1. CNTi4 (P21/c, #14): r2SCAN clean-limit coherence length 2007 nm, r2SCAN London penetration depth λL in the clean limit 65 nm, electron–phonon coupling constant times mean square phonon energy in r2SCAN 556 meV², logarithmic average phonon frequency ω_log in r2SCAN 32.7 meV